With DFT (r2SCAN), we obtain for SrLaN4 in C2 a Sr 4d partial density of states at the Fermi level per eV per Sr atom of 0.15, a La 5d partial density of states at the Fermi level per eV per La atom of 0.22, a La 4f partial density of states at the Fermi level per eV per La atom of 0.23 and a N 2p partial density of states at the Fermi level per eV per N atom of 0.55.

With hybrid DFT (HSE06), we obtain for ordered MgS0.5Te0.5 in Pmn2_1 (pressurized to 1.5 GPa) a theoretical direct gap E_g,dir of 2.891 eV.